r2SCAN predicts that CoIr₃ (Pm3̄m) has an electronic density of states near the Fermi level (within about 0.4 eV) of 1.378 states/eV per atom.
r2SCAN+rVV10 gives SrMg₂Sb₂(101̄1) deposited on hexagonal Si₃N₄(101̄0) a work of separation of 1.63 J/m^2, a minimum interfacial distance of 2.01 angstrom and an interface dipole of -1.18 eV.
PBEsol gives a two-dimensional structure of ordered Sn₀.₅Ge₀.₅Se₂ an electronic density of states near the Fermi level (within about 0.4 eV) of 0.226 states/eV per atom.
r2SCAN gives Zn₃InN₃ (I4/mmm) a density ρ of 6.81 g/cm³, an energy relative to competing phases of 236 meV/atom, a cohesive energy of 2.84 eV atom⁻¹ and a N(EF) of 0.06 per eV per atom.
HSE06 gives Cu(NH₃)₂Cl₂ (Cmcm) a theoretical minimum direct energy gap of 3.45 eV.
HSE06 + SOC gives electrons in Ag2SiSe3 (Cmc21) a Seebeck coefficient at 900 K and a carrier concentration of 1e+18 cm⁻³ of -419 uV/K, a Seebeck coefficient at 900 K and a carrier concentration of 1e+19 cm⁻³ of -229 uV/K and a Seebeck coefficient at 900 K and a carrier concentration of 1e+20 cm⁻³ of -89 uV/K.
LDA predicts that ScTeBr (C2/m) has a lowest zone-centre optic mode frequency (negative when imaginary) of 31.42 cm⁻¹.
r2SCAN predicts that the (10-10) surface of Ho3CuSiS7 (P63) (ending in S over S and Ho) (remark: 4f levels left out) has a half the trace of the surface stress tensor (tensile positive) of 1.1 N/m.
MS0 gives Ba2RuZnN (P4/mmm) a formation energy of -0.23 eV atom⁻¹.
r2SCAN+rVV10 predicts that BaSrPdCu (R3m) has an average Bader charge of Ba of 0.94 e, an average Bader charge of Sr of 0.83 e, an average Bader charge of Pd of -1.22 e and an average Bader charge of Cu of -0.55 e.
r2SCAN gives La₄Ce₃YN₈ (R3̄m) an EFG tensor eigenvalue Vzz for Y of 2.07 ×10²¹ V/m² and a (Vxx − Vyy)/Vzz at the Y site of 0.00.
r2SCAN predicts that the (110) surface plane of Co₄SnS₈ (F4̄3m) (outermost layer a half layer of S, subsurface Co, a half layer of S and Co₂SnS₄) has an outward displacement of the outermost S atoms relative to the slab centre of -0.04 angstrom.
HSE06 gives RhPdAs (P4/nmm) (+0.8% strain applied along the [100] axis) a theoretical band gap Eg of 0.00 eV.
r2SCAN+rVV10 gives Cs3VS4 (Pnma) a bulk/shear modulus ratio of 2.88, a longitudinal elastic wave velocity (vl) of 2.86 km/s, a S-wave velocity VS of 1.39 km/s, a Debye velocity of 1.56 km/s, a θD of 144 K and a lower limit of lattice thermal conductivity of 0.30 W/mK.
HSE06 gives CdGaSbTe (R3m) a theoretical band gap Eg of 0.60 eV.
r2SCAN with HSE06 band edges predicts that the S vacancy in Zn₃TeS₂ (Cc) (on the 4a site, fractional coordinates 0.4, 0.26, 0.64) has a full width at half maximum of the emission band at room temperature for hole capture at charge +1 of 0.54 eV.
LAK gives Li4Sr3SnGeN6 (Cm) (remark: doubtful: it includes the strain energy of another functional's geometry) a formation energy of -0.62 eV atom⁻¹.
r2SCAN gives Y₂CoZn₃ (Cm) a formation energy of -0.29 eV atom⁻¹.
r2SCAN predicts that Li₂InGaS₄ (I4̄) (at p = 8 GPa) has a lowest zone-centre optic mode frequency (negative when imaginary) of 87.07 cm⁻¹, an ε∞ (isotropic average) of 4.820, a static refractive index n(0) averaged over directions of 2.196 and a linear birefringence (e-ray index minus o-ray index) of 0.042.
PET-OMat-S (machine-learned potential) gives CoNiHg₂ (P4/mmm) (remark: not the ground state) a single-crystal elastic constant C44 of 65.34 GPa and an isotropic Poisson ratio (VRH) of 0.402.
HSE12s gives Sb substituting for Pt in Pt2Si (I4/mmm) (12.5% Sb) an electronic density of states near the Fermi level (within about 0.4 eV) of 0.319 states/eV per atom.
r2SCAN gives HfPd₂Al₅ (I4/mmm) a reflectance dip wavelength of 400 nm and a dip reflectivity R_dip of 50 %.
r2SCAN gives ZrTiC (C2/m) (remark: metallic, and in good metals electrons carry most of the heat) an electronic thermal conductivity κe at room temperature estimated using the Wiedemann-Franz law of 20 W/mK, a bulk/shear modulus ratio of 1.90, a longitudinal elastic wave velocity (vl) of 6.29 km/s, a S-wave velocity VS of 3.50 km/s, a Debye velocity of 3.89 km/s, a θD of 468 K and a lower limit of lattice thermal conductivity of 1.2 W/mK.
r2SCAN gives Rb₂Ni₃Se₄ (Fddd) a bulk/shear modulus ratio of 2.22, a longitudinal elastic wave velocity (vl) of 2.83 km/s, a S-wave velocity VS of 1.50 km/s, a Debye velocity of 1.68 km/s, a θD of 171 K and a lower limit of lattice thermal conductivity of 0.38 W/mK.